First-principles data

r2SCAN+rVV10 run on FeSe (space group Fm-3m) (remark: not the ground state; doubtful) finished: conventional cell volume (Z = 4) = 142.5 Å³
hybrid DFT (HSE06) run on LiCuO2 (space group P21/c) finished: conventional cell volume (Z = 4) = 146.1 Å³
hybrid DFT (HSE06) run on InAl2GaAsBi3 (space group Pm) finished: unit-cell volume = 248.1 Å³, number of formula units Z = 1
SevenNet-0+D3(BJ) (machine-learned potential) run on CsPbCO3F (space group P-6m2) finished: unit cell volume = 128.0 Å³, number of formula units Z = 1
DFT-PBEsol run on RuMoSi (space group F-43m) finished: conventional cell volume (12 atoms) = 190.5 Å³
MACE-MPA-0 (machine-learned potential) run on PbRh5 (space group R32) finished: cell volume V (hexagonal axes) = 276.0 Å³, number of formula units Z = 3
DFT-PBEsol run on InGaAs2 (space group R-3m) finished: cell volume V (hexagonal axes) = 247.4 Å³, number of formula units Z = 3
DFT (r2SCAN) run on Hf3TiBN3 (space group Pm-3m) finished: unit cell volume (8 atoms) = 93.60 Å³
DFT-PBEsol run on TaTlLiP3 (space group Ama2) finished: unit cell volume = 455.5 Å³, number of formula units Z = 4
hybrid DFT (HSE06) run on NiFeBaP2 (space group F222) (remark: doubtful: the cell isn't fully relaxed) finished: unit-cell volume = 383.6 Å³, number of formula units Z = 4
DFT-PBEsol run on TaNb5 (space group C2/m) finished: volume of the conventional unit cell (Z = 2) = 210.5 Å³
DFT (r2SCAN) run on W11Cu21Se2S42 (space group C2) finished: volume of the conventional unit cell (152 atoms) = 3432 Å³
DFT (r2SCAN) run on Na2SbInTe4 (space group P2/m) finished: cell volume (Z = 1) = 248.4 Å³, volume per atom = 31.05 Å³
DFT (r2SCAN) run on Pd6Fe2B (space group Fm-3m) finished: unit-cell volume = 502.6 Å³, number of atoms in the cell = 36
optB86b-vdW run on Lu2AsI2 (space group R-3m) finished: unit-cell volume (hexagonal axes, 15 atoms) = 443.1 Å³
rev-vdW-DF2 run on PtTe2 (space group P-3m1) finished: cell volume (3 atoms) = 75.26 Å³